[r2SCAN+rVV10] amorphous zinc zirconium oxide (Zn0.7Zr0.3O1.3) (remark: a learned potential made the glass): specific heat capacity in the harmonic approximation at 500 K = 0.557 J/g·K, specific heat capacity in the harmonic approximation at 600 K = 0.572 J/g·K
[r²SCAN] Co-Nb-Fe amorphous alloy (14 at.% Nb and 13 at.% Fe, balance Co) (remark: a learned potential made the glass): specific heat capacity in the harmonic approximation at 500 K = 0.383 J/g·K, specific heat capacity in the harmonic approximation at 600 K = 0.386 J/g·K
[r²SCAN] amorphous Co59B30Ta11 (remark: a learned potential made the glass): specific heat capacity in the harmonic approximation at 500 K = 0.400 J/g·K, specific heat capacity in the harmonic approximation at 600 K = 0.408 J/g·K
[r²SCAN] Zr-W amorphous alloy (39 at.% W, balance Zr) (remark: a learned potential made the glass; some cells are partly ordered): specific heat capacity in the harmonic approximation at 100 K = 0.144 J/g·K, specific heat capacity in the harmonic approximation at 150 K = 0.169 J/g·K, specific heat capacity in the harmonic approximation at 200 K = 0.180 J/g·K, specific heat capacity in the harmonic approximation at 250 K = 0.185 J/g·K, specific heat capacity in the harmonic approximation at 300 K = 0.189 J/g·K, specific heat capacity in the harmonic approximation at 400 K = 0.192 J/g·K
[r2SCAN+rVV10] a-(Zr0.54Si0.35Hf0.11)O2 (remark: a learned potential made the glass): specific heat capacity in the harmonic approximation at 100 K = 0.181 J/g·K, specific heat capacity in the harmonic approximation at 150 K = 0.282 J/g·K, specific heat capacity in the harmonic approximation at 200 K = 0.362 J/g·K, specific heat capacity in the harmonic approximation at 250 K = 0.424 J/g·K, specific heat capacity in the harmonic approximation at 300 K = 0.472 J/g·K, specific heat capacity in the harmonic approximation at 400 K = 0.537 J/g·K
[r²SCAN] Co-Cu-Nb-Ti-Zr amorphous alloy (14.2 at.% Cu, 14.2 at.% Nb, 14.2 at.% Ti and 14.2 at.% Zr, balance Co) (remark: a learned potential made the glass): specific heat capacity in the harmonic approximation at 500 K = 0.361 J/g·K, specific heat capacity in the harmonic approximation at 600 K = 0.364 J/g·K
[r²SCAN] Co-P-B amorphous alloy (20 at.% P and 9 at.% B, balance Co) (remark: a learned potential made the glass): specific heat capacity in the harmonic approximation at 100 K = 0.226 J/g·K, specific heat capacity in the harmonic approximation at 150 K = 0.324 J/g·K, specific heat capacity in the harmonic approximation at 200 K = 0.383 J/g·K, specific heat capacity in the harmonic approximation at 250 K = 0.419 J/g·K, specific heat capacity in the harmonic approximation at 300 K = 0.443 J/g·K, specific heat capacity in the harmonic approximation at 400 K = 0.469 J/g·K
[r2SCAN+rVV10] a-SiS (remark: a learned potential made the glass): specific heat capacity in the harmonic approximation at 100 K = 0.324 J/g·K, specific heat capacity in the harmonic approximation at 150 K = 0.459 J/g·K, specific heat capacity in the harmonic approximation at 200 K = 0.559 J/g·K, specific heat capacity in the harmonic approximation at 250 K = 0.630 J/g·K, specific heat capacity in the harmonic approximation at 300 K = 0.678 J/g·K, specific heat capacity in the harmonic approximation at 400 K = 0.736 J/g·K
[r2SCAN+rVV10] a-IGZO (Ga:In:Zn = 40:32:28) (remark: a learned potential made the glass): specific heat capacity in the harmonic approximation at 100 K = 0.198 J/g·K, specific heat capacity in the harmonic approximation at 150 K = 0.285 J/g·K, specific heat capacity in the harmonic approximation at 200 K = 0.352 J/g·K, specific heat capacity in the harmonic approximation at 250 K = 0.401 J/g·K, specific heat capacity in the harmonic approximation at 300 K = 0.436 J/g·K, specific heat capacity in the harmonic approximation at 400 K = 0.482 J/g·K
[r²SCAN] TaIr amorphous alloy (remark: a learned potential made the glass; some cells are partly ordered): specific heat capacity in the harmonic approximation at 100 K = 0.101 J/g·K, specific heat capacity in the harmonic approximation at 150 K = 0.117 J/g·K, specific heat capacity in the harmonic approximation at 200 K = 0.124 J/g·K, specific heat capacity in the harmonic approximation at 250 K = 0.127 J/g·K, specific heat capacity in the harmonic approximation at 300 K = 0.129 J/g·K, specific heat capacity in the harmonic approximation at 400 K = 0.131 J/g·K
[r2SCAN+rVV10] a-In-Ga-Si-O (cation ratio In:Ga:Si = 88:6:6) (remark: a learned potential made the glass): specific heat capacity in the harmonic approximation at 500 K = 0.433 J/g·K, specific heat capacity in the harmonic approximation at 600 K = 0.446 J/g·K
[r2SCAN+rVV10] amorphous lanthanum titanium oxide (La0.5Ti0.5O1.75) (remark: a learned potential made the glass): specific heat capacity in the harmonic approximation at 100 K = 0.195 J/g·K, specific heat capacity in the harmonic approximation at 150 K = 0.286 J/g·K, specific heat capacity in the harmonic approximation at 200 K = 0.355 J/g·K, specific heat capacity in the harmonic approximation at 250 K = 0.404 J/g·K, specific heat capacity in the harmonic approximation at 300 K = 0.440 J/g·K, specific heat capacity in the harmonic approximation at 400 K = 0.485 J/g·K
[r2SCAN+rVV10] a-Se-Te-Sb (34 at.% Te and 31 at.% Sb, balance Se) (remark: a learned potential made the glass): specific heat capacity in the harmonic approximation at 100 K = 0.185 J/g·K, specific heat capacity in the harmonic approximation at 150 K = 0.207 J/g·K, specific heat capacity in the harmonic approximation at 200 K = 0.216 J/g·K, specific heat capacity in the harmonic approximation at 250 K = 0.221 J/g·K, specific heat capacity in the harmonic approximation at 300 K = 0.223 J/g·K, specific heat capacity in the harmonic approximation at 400 K = 0.226 J/g·K
[r2SCAN+rVV10] amorphous Sb23As17P9Se51 (remark: a learned potential made the glass): specific heat capacity in the harmonic approximation at 500 K = 0.292 J/g·K, specific heat capacity in the harmonic approximation at 600 K = 0.294 J/g·K
[r²SCAN] Co-Y-Al-B amorphous alloy (19 at.% Y, 7 at.% Al and 6 at.% B, balance Co) (remark: a learned potential made the glass): specific heat capacity in the harmonic approximation at 500 K = 0.405 J/g·K, specific heat capacity in the harmonic approximation at 600 K = 0.409 J/g·K
[r2SCAN+rVV10] a-Te-Se-Ge-S (29 at.% Se, 16 at.% Ge and 13 at.% S, balance Te) (remark: a learned potential made the glass): specific heat capacity in the harmonic approximation at 100 K = 0.194 J/g·K, specific heat capacity in the harmonic approximation at 150 K = 0.226 J/g·K, specific heat capacity in the harmonic approximation at 200 K = 0.242 J/g·K, specific heat capacity in the harmonic approximation at 250 K = 0.251 J/g·K, specific heat capacity in the harmonic approximation at 300 K = 0.257 J/g·K, specific heat capacity in the harmonic approximation at 400 K = 0.262 J/g·K
[r2SCAN+rVV10] amorphous silicon boron zinc aluminum oxide (Si0.5B0.22Zn0.18Al0.1O1.66) (remark: a learned potential made the glass; the cells have voids): specific heat capacity in the harmonic approximation at 500 K = 0.906 J/g·K, specific heat capacity in the harmonic approximation at 600 K = 0.964 J/g·K
[r2SCAN+rVV10] amorphous Zn42Sn27W18Si13 oxide (remark: a learned potential made the glass): specific heat capacity in the harmonic approximation at 100 K = 0.184 J/g·K, specific heat capacity in the harmonic approximation at 150 K = 0.264 J/g·K, specific heat capacity in the harmonic approximation at 200 K = 0.325 J/g·K, specific heat capacity in the harmonic approximation at 250 K = 0.372 J/g·K, specific heat capacity in the harmonic approximation at 300 K = 0.407 J/g·K, specific heat capacity in the harmonic approximation at 400 K = 0.455 J/g·K
[r2SCAN+rVV10] a-Si0.275B0.637C0.088:H (9 at.% H, density 1.872 g/cm³) (remark: a learned potential made the glass): specific heat capacity in the harmonic approximation at 100 K = 0.250 J/g·K, specific heat capacity in the harmonic approximation at 150 K = 0.459 J/g·K, specific heat capacity in the harmonic approximation at 200 K = 0.658 J/g·K, specific heat capacity in the harmonic approximation at 250 K = 0.834 J/g·K, specific heat capacity in the harmonic approximation at 300 K = 0.980 J/g·K, specific heat capacity in the harmonic approximation at 400 K = 1.20 J/g·K
[r2SCAN+rVV10] a-As2Te3 (remark: a learned potential made the glass): specific heat capacity in the harmonic approximation at 100 K = 0.184 J/g·K, specific heat capacity in the harmonic approximation at 150 K = 0.208 J/g·K, specific heat capacity in the harmonic approximation at 200 K = 0.218 J/g·K, specific heat capacity in the harmonic approximation at 250 K = 0.224 J/g·K, specific heat capacity in the harmonic approximation at 300 K = 0.227 J/g·K, specific heat capacity in the harmonic approximation at 400 K = 0.230 J/g·K
[r2SCAN+rVV10] amorphous hafnium zirconium barium oxide (Hf0.4Zr0.4Ba0.2O1.8) (remark: a learned potential made the glass): specific heat capacity in the harmonic approximation at 500 K = 0.385 J/g·K, specific heat capacity in the harmonic approximation at 600 K = 0.396 J/g·K
[r2SCAN+rVV10] a-Si0.342C0.658:H (27 at.% H, density 2.115 g/cm³) (remark: a learned potential made the glass): specific heat capacity in the harmonic approximation at 500 K = 1.26 J/g·K, specific heat capacity in the harmonic approximation at 600 K = 1.38 J/g·K
[r2SCAN+rVV10] a-Si-Te-Se (27 at.% Te and 26 at.% Se, balance Si) (remark: a learned potential made the glass): specific heat capacity in the harmonic approximation at 100 K = 0.201 J/g·K, specific heat capacity in the harmonic approximation at 150 K = 0.253 J/g·K, specific heat capacity in the harmonic approximation at 200 K = 0.288 J/g·K, specific heat capacity in the harmonic approximation at 250 K = 0.310 J/g·K, specific heat capacity in the harmonic approximation at 300 K = 0.324 J/g·K, specific heat capacity in the harmonic approximation at 400 K = 0.341 J/g·K
[r2SCAN+rVV10] a-Si0.151C0.849:H (14 at.% H, density 2.051 g/cm³) (remark: a learned potential made the glass): specific heat capacity in the harmonic approximation at 500 K = 1.24 J/g·K, specific heat capacity in the harmonic approximation at 600 K = 1.39 J/g·K
[r2SCAN+rVV10] amorphous silicon yttrium hafnium oxide (Si0.37Y0.34Hf0.29O1.83) (remark: a learned potential made the glass): specific heat capacity in the harmonic approximation at 100 K = 0.170 J/g·K, specific heat capacity in the harmonic approximation at 150 K = 0.254 J/g·K, specific heat capacity in the harmonic approximation at 200 K = 0.319 J/g·K, specific heat capacity in the harmonic approximation at 250 K = 0.370 J/g·K, specific heat capacity in the harmonic approximation at 300 K = 0.409 J/g·K, specific heat capacity in the harmonic approximation at 400 K = 0.463 J/g·K
[r2SCAN+rVV10] a-Si36.1Al4.5O20.8N38.7 (remark: a learned potential made the glass): specific heat capacity in the harmonic approximation at 500 K = 0.963 J/g·K, specific heat capacity in the harmonic approximation at 600 K = 1.03 J/g·K
[r2SCAN+rVV10] a-ITO (Sn:In = 73:27) (remark: a learned potential made the glass): specific heat capacity in the harmonic approximation at 100 K = 0.157 J/g·K, specific heat capacity in the harmonic approximation at 150 K = 0.233 J/g·K, specific heat capacity in the harmonic approximation at 200 K = 0.292 J/g·K, specific heat capacity in the harmonic approximation at 250 K = 0.336 J/g·K, specific heat capacity in the harmonic approximation at 300 K = 0.369 J/g·K, specific heat capacity in the harmonic approximation at 400 K = 0.410 J/g·K
[r2SCAN+rVV10] a-Te-Se-As (37 at.% Se and 5 at.% As, balance Te) (remark: a learned potential made the glass): specific heat capacity in the harmonic approximation at 100 K = 0.189 J/g·K, specific heat capacity in the harmonic approximation at 150 K = 0.210 J/g·K, specific heat capacity in the harmonic approximation at 200 K = 0.219 J/g·K, specific heat capacity in the harmonic approximation at 250 K = 0.224 J/g·K, specific heat capacity in the harmonic approximation at 300 K = 0.227 J/g·K, specific heat capacity in the harmonic approximation at 400 K = 0.229 J/g·K
[r2SCAN+rVV10] a-Hf22.9La17.2O36.5N23.4 (remark: a learned potential made the glass): specific heat capacity in the harmonic approximation at 100 K = 0.131 J/g·K, specific heat capacity in the harmonic approximation at 150 K = 0.183 J/g·K, specific heat capacity in the harmonic approximation at 200 K = 0.222 J/g·K, specific heat capacity in the harmonic approximation at 250 K = 0.250 J/g·K, specific heat capacity in the harmonic approximation at 300 K = 0.270 J/g·K, specific heat capacity in the harmonic approximation at 400 K = 0.295 J/g·K
[r2SCAN+rVV10] a-SiC2.226 (density 2.896 g/cm³) (remark: a learned potential made the glass): specific heat capacity in the harmonic approximation at 100 K = 0.148 J/g·K, specific heat capacity in the harmonic approximation at 150 K = 0.307 J/g·K, specific heat capacity in the harmonic approximation at 200 K = 0.465 J/g·K, specific heat capacity in the harmonic approximation at 250 K = 0.609 J/g·K, specific heat capacity in the harmonic approximation at 300 K = 0.735 J/g·K, specific heat capacity in the harmonic approximation at 400 K = 0.931 J/g·K
[r2SCAN+rVV10] a-B0.534N0.466:H (12 at.% H, density 2.816 g/cm³) (remark: a learned potential made the glass; the glass is under strong stress): specific heat capacity in the harmonic approximation at 100 K = 0.108 J/g·K, specific heat capacity in the harmonic approximation at 150 K = 0.264 J/g·K, specific heat capacity in the harmonic approximation at 200 K = 0.453 J/g·K, specific heat capacity in the harmonic approximation at 250 K = 0.650 J/g·K, specific heat capacity in the harmonic approximation at 300 K = 0.838 J/g·K, specific heat capacity in the harmonic approximation at 400 K = 1.16 J/g·K
[r2SCAN+rVV10] amorphous silicon calcium phosphorus oxide (Si0.5Ca0.4P0.1O1.65) (remark: a learned potential made the glass): specific heat capacity in the harmonic approximation at 100 K = 0.292 J/g·K, specific heat capacity in the harmonic approximation at 150 K = 0.443 J/g·K, specific heat capacity in the harmonic approximation at 200 K = 0.561 J/g·K, specific heat capacity in the harmonic approximation at 250 K = 0.654 J/g·K, specific heat capacity in the harmonic approximation at 300 K = 0.730 J/g·K, specific heat capacity in the harmonic approximation at 400 K = 0.840 J/g·K